At the r2SCAN+D3(BJ) level, ZrTaSe2Te2 (P-3m1) shows a unit cell volume (6 atoms) of 156.8 Å³.